Simulation summary

Task: estimate the LAK result for Ho1 Pt3 (space group No. 221).
Answer: unit cell volume 71.20 Å³ and number of atoms in the cell 4